Task: estimate the r2SCAN+rVV10 result for the rock-salt TbTe (100)/tetragonal ZrO2 (101) interface (remark: this method failed a lab check: work of separation).
Answer: work of interfacial separation 0.90 J m⁻²

Task: estimate the r2SCAN+rVV10 result for the cubic Na2S (110)/rhombohedral CdCN2 (11-20) interface.
Answer: work of interfacial separation 0.724 J m⁻², minimum interfacial distance 2.39 Å and interface dipole potential -0.552 eV

Q: What does r2SCAN+rVV10 give for the NaCl (001)–Pd (111) interface (remark: this method failed a lab check: a work of adhesion's change between two substrates)?
A: The work of separation (WoS) is 0.580 J m⁻², the metal–substrate work of adhesion Wa (not exceeding 2σ_metal) is 0.584 J m⁻² and the wetting angle θ is 134 °.

Task: estimate the r2SCAN+rVV10 result for the monoclinic Ni3Sn4 (001)/zinc-blende AlSb (100) interface (remark: this method failed a lab check: work of separation).
Answer: work of interfacial separation 1.36 J m⁻²

Q: What does r2SCAN+rVV10 give for the cubic TiIr3 (110)/B2 TbMg (110) interface?
A: The work of interfacial separation is 4.70 J m⁻², the minimum interfacial distance is 2.69 Å and the Φ(TiIr3) − Φ(TbMg) is 1.04 eV.

Q: What does r2SCAN+rVV10 give for P41212 TeO2(110) on I4/mmm Ca4P2O(101)?
A: The work of interfacial separation is 1.85 J m⁻², the minimum interfacial distance is 2.20 Å and the interface dipole potential is 0.98 eV.

Q: What does r2SCAN+rVV10 give for the trigonal Te (10-10)/tetragonal Pb2ZrTiO6 (110) [perovskite (100)] interface?
A: The work of interfacial separation is 0.44 J m⁻² and the minimum interfacial distance is 2.81 Å.

Q: What does r2SCAN+rVV10 give for the orthorhombic Mo2C (101)/cubic VN (100) interface?
A: The work of interfacial separation is 3.00 J m⁻², the minimum interfacial distance is 1.99 Å and the Φ(Mo2C) − Φ(VN) is 0.62 eV.

Task: estimate the r2SCAN+rVV10 result for P63mc ZnO(0001)A on Pnma Ca3SiO(110).
Answer: work of interfacial separation 2.29 J m⁻² and minimum interfacial distance 2.27 Å

Task: estimate the r2SCAN+rVV10 result for R-3m Bi3Se4(0001) on Pm-3m Cu3Au(110).
Answer: work of interfacial separation 1.65 J m⁻², minimum interfacial distance 2.42 Å and Φ(Bi3Se4) − Φ(Cu3Au) 0.206 eV

Q: What does r2SCAN+rVV10 give for the CaO (110)–Ni (111) interface (remark: this method failed a lab check: a work of adhesion's change between two substrates)?
A: The work of separation (WoS) is 1.67 J m⁻², the metal–substrate work of adhesion Wa (not exceeding 2σ_metal) is 1.67 J m⁻² and the wetting angle θ is 109 °.
Measurements on Ni on CaO find a work of adhesion of 0.697 J/m² (liquid metal, sessile drop).

Q: What does r2SCAN+rVV10 give for Fm-3m Pt(100) on C2/m Nb2Se(001)?
A: The work of interfacial separation is 2.66 J m⁻², the minimum interfacial distance is 2.50 Å and the Φ(Pt) − Φ(Nb2Se) is 2.17 eV.

Task: estimate the r2SCAN+rVV10 result for P31c Ge3N4(10-10) on Pm-3m CsPbF3(110).
Answer: work of interfacial separation 0.86 J m⁻², minimum interfacial distance 1.78 Å and interface dipole potential 1.15 eV

Task: estimate the r2SCAN+rVV10 result for Pnma Sb2Se3(100) on I4mm BaSrTi2O6(110) [perovskite (100)].
Answer: work of interfacial separation 0.42 J m⁻², minimum interfacial distance 2.66 Å and interface dipole potential -0.31 eV

Q: What does r2SCAN+rVV10 give for the fcc Ag (110)/hexagonal InGaO3 (11-20) interface, fit 2 (remark: this method failed a lab check: work of separation)?
A: The work of interfacial separation is 1.21 J m⁻².

Q: What does r2SCAN+rVV10 give for the orthorhombic Nb5B6 (010)/antifluorite Mg2Si (111) interface (remark: this method failed a lab check: work of separation)?
A: The work of interfacial separation is 2.40 J m⁻².

Task: estimate the r2SCAN+rVV10 result for F-43m AlP(110) on R-3m SrUO4(11-20).
Answer: work of interfacial separation 1.62 J m⁻², minimum interfacial distance 1.77 Å and interface dipole potential 2.79 eV

Task: estimate the r2SCAN+rVV10 result for F-43m BAs(110) on I-42m Cu2CdGeSe4(001).
Answer: work of interfacial separation 0.382 J m⁻², minimum interfacial distance 2.18 Å and interface dipole potential -0.0832 eV

Q: What does r2SCAN+rVV10 give for the monoclinic MgV2O6 (001)/tetragonal ScVO4 (101) interface?
A: The work of interfacial separation is 0.77 J m⁻², the minimum interfacial distance is 2.09 Å and the interface dipole potential is 0.63 eV.

Task: estimate the r2SCAN+rVV10 result for the cubic FeCo (110)/rock-salt NiO (100) interface (remark: this method failed a lab check: work of separation).
Answer: work of interfacial separation 2.26 J m⁻²

Task: estimate the r2SCAN+rVV10 result for the hexagonal SrCuAs (0001)/rhombohedral Al2O3 (0001) interface.
Answer: work of interfacial separation 1.54 J m⁻², minimum interfacial distance 2.42 Å and interface dipole potential 0.64 eV

Task: estimate the r2SCAN+rVV10 result for the InSe (0001) [P63/mmc]/PbFCl-type LaSF (001) interface.
Answer: work of interfacial separation 0.235 J m⁻², minimum interfacial distance 3.48 Å and interface dipole potential -0.171 eV

Q: What does r2SCAN+rVV10 give for P-31m CaSb2O6(11-20) on R-3m B(10-11)?
A: The work of interfacial separation is 4.15 J m⁻² and the minimum interfacial distance is 1.41 Å.

Task: estimate the r2SCAN+rVV10 result for the cubic LaH2 (111)/cubic Ba3SnO (111) interface.
Answer: work of interfacial separation 1.15 J m⁻², minimum interfacial distance 2.26 Å and Φ(LaH2) − Φ(Ba3SnO) 0.16 eV